Calculations on Mn₃Al₂Ge in Cmmm with r2SCAN meta-GGA yield a field gradient Vzz (Al) of -1.32 ×10²¹ V/m², a field gradient's asymmetry (Al) of 0.07, a quadrupole coupling size (Al) of 4.67 MHz, a highest NQR line (Al) of 1.40 MHz, a field gradient Vzz (Ge) of -2.97 ×10²¹ V/m² and a field gradient's asymmetry (Ge) of 0.31.
Calculations on copper(I) orthovanadate in I4̄2m with r2SCAN+U yield a volume of 11.7 Å³/atom.
Calculations on electrons in SrInAlTe₄ in P4/nbm with r2SCAN with spin–orbit coupling (remark: The undoped crystal's own electrons and holes change the coefficient by 10 μV/K or more up to 10¹⁸ per cm³ at 900 K, and the second set's often at heavier doping and lower temperature too. Those values hang on the gap, and on giving electrons and holes the same relaxation time. r2SCAN usually makes a gap too narrow. HSE06 gives these bands a gap of 1.27 eV) yield a Seebeck coefficient at 900 K (doping 1e+18 per cm³) of -489 μV/K, a Seebeck coefficient at 900 K (doping 1e+19 per cm³) of -307 μV/K and a Seebeck coefficient at 900 K (doping 1e+20 per cm³) of -154 μV/K.
In experiments on Pd (Fm-3m), the bulk modulus is 189 GPa (fcc). Calculations on palladium in Fm3̄m with optB86b-vdW yield a bulk modulus of 184 GPa.
With N12, we obtain for the NbVO₅ (010) surface in P2₁/m (t_film = 9.2 Å) a surface ionization energy of 6.61 eV.
Calculations on the Tm(SeO₃)Cl (010) surface in Pnma (O termination above TmSeOCl, from the bulk band edges) with HSE06 hybrid DFT (remark: 4f levels left out) yield a surface electron affinity of 2.45 eV.
With HSE06 hybrid DFT, we obtain for a zinc divacancy (VZn–VZn) in zincite (zinc monoxide) a binding energy (positive if they attract) (v_Zn(-2) + v_Zn(-1) → v_Zn–v_Zn(-3)) of -0.05 eV.
With r2SCAN meta-GGA, we obtain for NaNCO in Cmcm a volume of 14.2 Å³/atom.
Calculations on the LiSn₄Se₅ (310) surface in I4/m with r2SCAN+rVV10 yield a work function of 4.57 eV.
Calculations on Sr3Pd8In in R3m with r2SCAN meta-GGA yield an interband ε2 (0.5 eV) of 28, an interband ε2 (0.75 eV) of 46, an interband ε2 (1 eV) of 44, an interband ε2 (1.25 eV) of 39, an interband ε2 (1.5 eV) of 35 and an interband ε2 (2 eV) of 17.
With r2SCAN+rVV10 with HSE06 band edges, we obtain for R-3m RbNdO2(0001) on I-42d CuGaS2(101), fit 2 (remark: 4f levels left out) a valence offset (film less substrate) of 1.31 eV and a conduction offset (film less substrate) of 3.92 eV.
Experimentally, SrSnO3 (perovskite, Pnma) has a density of 6.434 g/cm³ (from unit-cell volume). Calculations on strontium tin oxide in C2/c with r2SCAN meta-GGA yield an energy above hull of 116 meV/atom, a cohesive energy of 5.08 eV/atom, a density of 5.55 g/cm³ and a formation energy with spin-orbit coupling of -2.361 eV/atom.
Calculations on MgIn₂SiN₄ in I4̄2m (+1.6% isotropic strain within the (001) plane) with MS0 yield a calculated band gap of 1.50 eV.
Calculations on BaSrSiSe₄ in P2₁/m with HSE06 hybrid DFT yield a calculated least direct gap of 3.08 eV and a calculated band gap with spin-orbit coupling of 3.02 eV.
Calculations on the sulfur vacancy (VS) in Li₂SrGeS₄ in I4̄2m with r2SCAN with HSE06 band edges (remark: further charges may be stable) yield an emission width at 300 K (electron capture at charge +1) of 0.55 eV.
Calculations on the IrPtGe₄ (110) surface in I4₁/amd (t_film = 4.2 Å) with HSE06 hybrid DFT yield a work function of 4.54 eV.